Computed values

Formula & Space group & Case & Theory & Remark & Magnetic moment per atom [μ_B/atom] \\
\hline
Co$_{2}$Pt$_{3}$V & Cmmm, no. 65 & - & DFT-r2SCAN & - & 0.50 \\
NiPZr$_{2}$ & P2$_{1}$/m, no. 11 & - & DFT-r2SCAN & - & 0.00 \\
KCrSn2Br8 & P-1 & - & r²SCAN+U+rVV10 & - & 0.25 \\
BiFSn$_{2}$ & P3m1, no. 156 & - & r²SCAN+rVV10 & - & 0.00 \\
Li$_{4}$O$_{5}$Se & C2/c, no. 15 & - & DFT-HSE06 & - & 0.00 \\
Ba$_{3}$GaIn$_{2}$Sr$_{3}$ & P$\bar{6}$2m, no. 189 & - & DFT-r2SCAN & - & 0.22 \\
MoSe$_{10}$V$_{4}$ & R3m, no. 160 & - & r²SCAN+rVV10 & - & 0.00 \\
Co$_{3}$Pd$_{5}$ & P4/mmm, no. 123 & +3% isotropic strain within the (001) plane & DFT (LDA) & - & 0.92 \\
CMnY & P4$_{2}$/mmc, no. 131 & - & r²SCAN+rVV10 & not the ground state & 0.96 \\
Al$_{3}$Fe$_{4}$ & I4/mmm, no. 139 & +4.5% [001] uniaxial strain, lateral dimensions fixed & DFT-HSE06 & - & 1.57 \\
NaNpTe$_{4}$Tl$_{2}$ & P2/m, no. 10 & - & r²SCAN+rVV10 & - & 0.00 \\
ScTi3 & P63/mmc & - & DFT-r2SCAN & - & 0.00 \\
IrKO$_{4}$ & I4$_{1}$/amd, no. 141 & - & DFT-HSE06 & - & 0.00 \\
FeNiP & P4/nmm & - & DFT-r2SCAN & - & 0.39 \\
B$_{2}$NpO$_{6}$ & C2, no. 5 & - & r²SCAN+rVV10 & - & 0.00 \\
B$_{2}$MnO$_{6}$Pb$_{2}$ & C2/m, no. 12 & - & r²SCAN+U & - & 0.00 \\
CuFO & Pna2$_{1}$, no. 33 & - & rVV10 & - & 0.07 \\
CrN$_{12}$Sn$_{4}$Zn$_{7}$ & Pmn2$_{1}$, no. 31 & - & MS2 & - & 0.00 \\
Sc3ZnGa2 & Cmcm & - & DFT-r2SCAN & - & 0.18 \\
CrMn$_{3}$Sc$_{2}$ & P6$_{3}$/mmc, no. 194 & - & DFT-r2SCAN & - & 0.00 \\
Cs$_{3}$Cu$_{4}$O$_{32}$S$_{8}$Sr & P1, no. 1 & - & r²SCAN+U & the magnetic order is undecided & 0.06 \\
CrRb$_{2}$S$_{6}$U$_{2}$ & C2/m, no. 12 & - & r²SCAN+rVV10 & - & 0.73 \\
(O2)NbF6 & Immm & - & r²SCAN+rVV10 & - & 0.00 \\
TlBiS4 & P4/nbm & - & r²SCAN+rVV10 & - & 0.00 \\